DFT results

Q: What does r²SCAN give for NaCaPt2P2 [Pmc21]?
A: The L* value is 71, the a* value is 1, the b* value is 2 and the chroma C* is 2.

Task: estimate the r2SCAN+rVV10 shifted to the HSE06 gap result for USe2Br2 [P-1].
Answer: calculated absorption edge offset above E_g 0.04 eV, direct optical absorption onset E_onset at 10 μm⁻¹ 2.76 eV, linear absorption coefficient (direct transitions, 589 nm) 0.00 per μm and photovoltaic efficiency limit of a 0.5 μm film from direct optical transitions 14.2 %

Task: estimate the r²SCAN result for Ca4AsBr5 [C2/m].
Answer: net magnetization 0.0 Bohr magnetons per atom

Task: estimate the HSE06 with spin–orbit coupling result for holes in AgPb2Br5 [C2/c].
Answer: thermopower at 300 K for a doping level of 1e+18 cm⁻³ 550 uV/K, thermopower at 300 K for a doping level of 1e+19 cm⁻³ 352 uV/K, thermopower at 300 K for a doping level of 1e+20 cm⁻³ 158 uV/K and thermopower at 300 K for a doping level of 1e+21 cm⁻³ 28 uV/K

Task: estimate the r2SCAN+rVV10 result for amorphous Sn59Mg21Si20 oxide (remark: a learned potential made the glass).
Answer: high-frequency dielectric constant 3.56 and ε_static 11.8

Q: What does r²SCAN give for the (201) facet of Y2Ni2In [P4/mbm] (top layer Ni, then Y)?
A: The mean in-plane tensile surface stress is 1.0 N/m.

Task: estimate the r2SCANh result for Sr6CaHf(BO3)6 [R-3].
Answer: enthalpy of formation -3.2 eV atom⁻¹

Q: What does r2SCAN+rVV10 with HSE06 band edges give for hydrogen in an interstitial position in AgInTeS [Cc] (under the most favorable growth conditions for the defect) (remark: further charges may be stable)?
A: The defect formation enthalpy with the Fermi energy at midgap is 1.23 eV.